Q: What does r²SCAN+rVV10 give for the 155Gd Mössbauer spectrum of K2LiGdCl6 (#225)?
A: The Gd isomer shift relative to the SmPd3 source is 0.49 mm/s and the e²qQ for Gd is 0.00 mm/s.

Q: What does DFT (r2SCAN) give for the 155Gd Mössbauer spectrum of Gd3GaO (#221)?
A: The Gd isomer shift relative to the SmPd3 source is 0.44 mm/s, the e²qQ for Gd is -5.85 mm/s, the principal component of the electric field gradient at the gadolinium site is -13.3 ×10²¹ V/m² and the Gd-site field-gradient asymmetry parameter is 0.16.